Simulation summary

Task: estimate the PBE+U result for Mn₉Mg₃O₁₆ in C2.
Answer: cell volume (Z = 2) 641.2 Å³

Task: estimate the OFR2 result for Au₄HfMg₃ in P4/mmm.
Answer: cell volume (8 atoms) 140.6 Å³

Task: estimate the r2SCAN+rVV10 result for BaGa₂GeS₆ (BGGS) in P1.
Answer: cell volume 230.7 Å³, number of atoms in the cell 10 and volume per atom 23.07 Å³

Q: What does r2SCAN give for NbMg₂N₃ in C2/c?
A: The cell volume (24 atoms) is 294.2 Å³.